Calculated properties

r2SCAN + spin-orbit coupling run on rhombohedral As4HgIn4Se in R3m (remark: The undoped crystal's own electrons and holes change the coefficient by 10 μV/K or more up to 10¹⁹ per cm³ at 300 K, up to 10¹⁹ at 600 K and up to 10²⁰ at 900 K, and the second set's often at heavier doping and lower temperature too. Those values, of which some even have their sign reversed, hang on the gap, and on giving electrons and holes the same relaxation time. r2SCAN can close a real gap) finished: undoped conductivity over relaxation time (a, 600 K) = 1.1 ×10¹⁸ per Ω m s, undoped conductivity over relaxation time (a, 900 K) = 2.1 ×10¹⁸ per Ω m s, undoped conductivity over relaxation time (c, 300 K) = 0.29 ×10¹⁸ per Ω m s, undoped conductivity over relaxation time (c, 600 K) = 0.92 ×10¹⁸ per Ω m s, undoped conductivity over relaxation time (c, 900 K) = 1.8 ×10¹⁸ per Ω m s